We ran DFT (PBE) on Li3VO4 (Pmn21) and found that its unit-cell volume (16 atoms) is 173.8 Å³.
When ZnCuMn4N2 (Amm2) is calculated with DFT (r2SCAN), the volume of the unit cell is 185.1 Å³ and the number of formula units Z is 2.
We ran MACE-MPA-0 (machine-learned potential) on Zr3RuN4 (I4/mmm) and found that its volume of the unit cell (Z = 2) is 185.4 Å³.
We ran HSE03 on Pd5NiC2 (C2) and found that its unit cell volume is 200.6 Å³ and its number of formula units Z is 2.
We ran hybrid DFT (HSE06) on Ba2Mg(BO3)2 (R-3m) and found that its cell volume V (hexagonal axes, Z = 3) is 412.2 Å³ and its volume per atom is 12.49 Å³.
We ran DFT (r2SCAN) on NiPt2PdSi2 (P3m1) and found that its cell volume V is 85.48 Å³ and its number of atoms in the cell is 6.
When RbCuMgS2 (Cmme) is calculated with DFT (r2SCAN), the volume of the unit cell is 485.9 Å³, the number of atoms in the cell is 20 and the volume per atom is 24.29 Å³.
When Al4TiLa (P6/mmm) is calculated with DFT (PBEsol), the unit-cell volume is 117.9 Å³ and the number of formula units Z is 1.
We ran DFT (PBE) on Li2Mo2O11Se2 (Pmn2_1) and found that its unit-cell volume is 2815 Å³ and its number of formula units Z is 12.
We ran PET-OMat-S (machine-learned potential) on Ni3Mn3PtFe (Pm) and found that its cell volume V (Z = 1) is 99.82 Å³.
When AlRuMn (P4/nmm) is calculated with hybrid DFT (HSE06), the volume of the unit cell (6 atoms) is 73.58 Å³.
We ran DFT (PBEsol) on Sn2Te (Cmcm) and found that its volume of the conventional unit cell (Z = 4) is 327.3 Å³.